Simulation summary

B19 VPt in Pmma
functional: TM
ΔEf: -0.55 eV/atom

Y8NiCu2 in C2/m
functional: r²SCAN
log-log slope of magnetic moment versus volume: 0.91
inverse volume compressibility: 52.6 GPa

Hg2MoO4 in P2/c
functional: derived from perturbation theory for the dielectric response (r2SCAN)
in-plane birefringence: 0.644

tetragonal Pb3O4
functional: r2SCAN+rVV10
theoretical density: 8.88 g cm⁻³
energy above the lowest-energy combination of other phases: -12 meV/atom
energy of cohesion: 4.16 eV/atom
lab value: density 9.1 g/cm³ (298 K), cohesive energy 3.3927 eV per atom (tetragonal, 0 K)

SnC2N2Se2 in P-1, under 2 GPa
functional: DSH
calculated Eg^dir: 3.251 eV

Sr6Bi3As in P2_1/c
functional: r2SCAN+rVV10
energy separation between the two highest valence bands: 0.00 eV

MgSn4S5 in I4/m
functional: r²SCAN
ΔEf: -0.63 eV/atom

TaRuIrAl in Pmmm
functional: LAK
D(E) averaged from about 0.2 eV below to about 0.2 eV above EF: 0.412 states/eV per atom
mean Fermi velocity ⟨vF⟩: 5.251 10⁵ m/s

LaPtGa2Ge in I4mm
functional: r²SCAN
4p-projected local density of states at the Fermi level per eV per germanium atom: 0.19

CaSb2Te4 in R-3m
functional: HSE06 with spin–orbit coupling
Seebeck tensor component Saa at 300 K without doping: -349 μV K⁻¹
Seebeck tensor component Saa at 600 K without doping: -191 μV K⁻¹
Seebeck tensor component Saa at 900 K without doping: -132 μV K⁻¹
undoped c-axis Seebeck coefficient at 300 K: 206 μV K⁻¹
undoped c-axis Seebeck coefficient at 600 K: 97 μV K⁻¹
undoped c-axis Seebeck coefficient at 900 K: 63 μV K⁻¹

KAuS3 in C2/c
functional: r2SCAN+rVV10
S–S nearest-neighbor distance: 2.10 Å
shortest Au–S distance: 2.29 Å
shortest K–S distance: 3.14 Å

Ba3Fe2Ge4O14 in C2
functional: r2SCAN+U
elastic shear modulus: 36 GPa
Young modulus: 94 GPa